C6H6N10O10 (P2_1/c, no. 14) / r2SCAN+rVV10 / energy above hull: 642 meV/atom / cohesive energy: 4.42 eV/atom / density: 1.87 g/cm³
Na4 Pu3 S8 Sc1 (R-3m, no. 166) / r²SCAN / other spins edge below the valence band top: 1.81 eV / other spins edge above the conduction band bottom: 0.55 eV
Mg2 Pb1 Se2 Sn2 Te3 (Immm, no. 71) / HSE06 / formation energy: -0.65 eV per atom
sodium orthothioborate (C2/c, no. 15), (001) slab, outermost layer a half layer of Na, subsurface BS3 / r²SCAN / outer atoms move out from slab middle (Na): -0.78 Å
interface of In0.0625Al0.5Ga0.4375N with GaN, strained to GaN (0001) / HSE06+SOC / electron barrier from the first layer into the second: -0.359 eV / calculated first layer's gap: 3.799 eV / calculated second layer's gap: 3.223 eV
Co1 Hf3 O1 (Cmcm, no. 63) / PBEsol / volume: 15.0 Å³ per atom
Ir1 Pd2 Te6 (C2/m, no. 12) / r2SCAN+rVV10 / field gradient Vzz (Pd): 2.55 ×10²¹ V/m² / field gradient's asymmetry (Pd): 0.35 / quadrupole coupling size (Pd): 40.7 MHz / highest NQR line (Pd): 11.9 MHz
Ba3 Ge1 O5 (I4/mcm, no. 140) / HSE06 / calculated least direct gap: 4.55 eV
Cs2 F4 O2 Te1 (C2/m, no. 12) / r²SCAN / energy above hull: 0.0 meV/atom / cohesive energy: 3.68 eV/atom / density: 4.77 g/cm³ / formation energy with spin-orbit coupling: -2.247 eV/atom
monoclinic HfO2 (P21/c), Sc on Hf's site next to Ti on Hf's site / PBE0 / binding energy (positive if they attract) (Sc_Hf(0) + Ti_Hf(0) → Sc_Hf–Ti_Hf(0)): 0.08 eV / binding energy (positive if they attract) (Sc_Hf(-1) + Ti_Hf(0) → Sc_Hf–Ti_Hf(-1)): 0.11 eV / binding energy (positive if they attract) (Sc_Hf(-1) + Ti_Hf(-1) → Sc_Hf–Ti_Hf(-2)): -0.18 eV / binding energy (positive if they attract) (Sc_Hf(-1) + Ti_Hf(-2) → Sc_Hf–Ti_Hf(-3)): -0.34 eV
Ag1 In4 (I4/m, no. 87), (110) slab, film thickness 4.9 Å / HSE06 / calculated band gap: 0.00 eV
Ir1 Nb4 S8 (P6_3/mmc, no. 194) / r²SCAN / permittivity at 633 nm (ε1): 12 / permittivity at 633 nm (ε2): 8.9
Cu1 K3 O3 (P-1, no. 2) / r²SCAN / electrons per atom (filled shells, K 3p): 5.9 / band centre from the valence band top (filled shells, K 3p): -12.97 eV / electrons per atom (filled shells, Cu 3d): 9.0 / band centre from the valence band top (filled shells, Cu 3d): -2.99 eV / electrons per atom (filled shells, O 2p): 5.1 / band centre from the valence band top (filled shells, O 2p): -1.60 eV
LaPdZn2Si (Imm2) / r²SCAN / absorption of a small sphere in water (400 to 700 nm): 22 μm²/μm³ / absorption of a small sphere in water (700 to 1350 nm): 5.5 μm²/μm³
K2 Mg1 O6 Se2 (R-3m, no. 166) / HSE06 / calculated band gap: 6.08 eV
MgHg2Se2S (Cmc21) / r2SCAN+rVV10 / calculated band gap: 0.76 eV
Zr6PtSb2 (P-62m), +2.4% biaxial strain in the (11-20) plane / r²SCAN / volume: 22.6 Å³ per atom
ordered SrS0.25Se0.75 (Cmmm, no. 65) / PET-OMAD-S (machine-learned potential) / formation energy: -2.11 eV per atom
Ba3 P3 Sc1 (P2_1/c, no. 14) / r2SCAN+rVV10 / elastic constant (C46): 2.6 GPa
LiVIrGa (F-43m) / r²SCAN / electrons per atom (filled shells, Ga 4p): 2.8 / band centre from the valence band top (filled shells, Ga 4p): -3.20 eV
Fe1 Ge3 La1 (Cmmm, no. 65) / r²SCAN / states at the Fermi level per eV per atom of its element (La 5d): 0.48 / states at the Fermi level per eV per atom of its element (La 4f): 0.051 / states at the Fermi level per eV per atom of its element (Fe 3d): 0.75 / states at the Fermi level per eV per atom of its element (Ge 4s): 0.018 / states at the Fermi level per eV per atom of its element (Ge 4p): 0.15
ordered Hf1.5Zr0.5C (R-3m, no. 166) / r²SCAN / bulk modulus: 137 GPa
SbTe2 (P-3m1) / r2SCAN+rVV10 / band centre from the Fermi level (filled shells, Te 5p): -2.39 eV
Cl5 Ga1 Mn1 (C2/c, no. 15) / r2SCAN+U+rVV10 / hole mass (at 5° from c): 1.6 m_e / hole mass (at 5° from the normal to the bc plane): 9.9 m_e / hole mass (along b): 12 m_e